Calculated properties

The (0001) surface of alpha-Ga2O3 (space group R-3c) (6.7 Å film) was studied in DFT (LDA), where its surface electron affinity (EA) equals 4.42 eV. In the lab, Ga2O3 (C2/m) shows a surface electron affinity of 4 eV.

Within DFT (r2SCAN), ZrLi$_2$F$_6$(0001) (space group P-31m) (half a layer of Li termination above 3 F, from the bulk band edges) is found to have a surface electron affinity (EA) of 0.86 eV.

InSbS$_4$(001) (space group P2/m) (2 S termination above InSb, from the bulk band edges) was studied in hybrid DFT (HSE06), where its surface electron affinity (EA) equals 5.81 eV.

Within DFT-PBEsol, SnPbSTe(010) (space group Cm) (6.4 Å slab) is found to have a surface electron affinity (EA) of 4.02 eV.

Within DFT (r2SCAN), ScInP$_2$O$_8$(110) (space group I-4m2) (2 O termination above InP, from the bulk band edges) is found to have a surface electron affinity (EA) of 3.61 eV.

In$_2$GeS$_4$(001) (space group Pnma) (S termination above S, from the bulk band edges) was studied in DFT (r2SCAN), where its surface electron affinity (EA) equals 4.97 eV.

Within DFT (r2SCAN), W$_2$SrBaO$_8$(100) (space group I-4m2) (7.8 Å slab) is found to have a surface electron affinity (EA) of 2.39 eV.

AlK$_3$Cs$_6$Sb$_4$(0001) (space group P6$_3$/mmc) (half a layer of Cs termination above K$_3$AlSb$_3$, from the bulk band edges) was studied in hybrid DFT (HSE06), where its surface electron affinity (EA) equals 0.88 eV.